Calculated properties

Q: What does Boltzmann equation in r2SCAN+rVV10, with Cd's mass set to 24.3 give for CdZnTe2 in I-42d (temperature: 300, mass of: Cd, mass: 24.3)?
A: The average lattice thermal conductivity at 300 K (BTE, r2SCAN) with the atomic mass of one element changed is 10.23 W/m-K, the maximum directional κ_L at 300 K from the r2SCAN phonon Boltzmann transport equation with one element's mass modified is 10.25 W/m-K, the smallest principal component of the lattice thermal conductivity tensor at 300 K from the Boltzmann transport equation with r²SCAN and a modified mass for one element is 10.23 W/m-K, the ratio of maximum to minimum directional lattice thermal conductivity at 300 K from the Boltzmann transport equation with r2SCAN and an altered atomic mass for one element is 1.00, the r2SCAN BTE isotope-pure κ_ph at T = 300 K, averaged over directions, with one element assigned a different mass is 10.49 W/m-K and the r²SCAN BTE mode-averaged phonon linewidth normalized by frequency at 300 K with mass substitution on one element is 1.27 %.

Q: What does DD-RSH-CAM give for an O vacancy defect (Vac_O) in rutile titanium dioxide in P4_2/mnm (remark: further charges may be stable)?
A: The photoluminescence linewidth at 300 K for recombination of a valence-band hole with the defect in charge state +1 is 0.72 eV.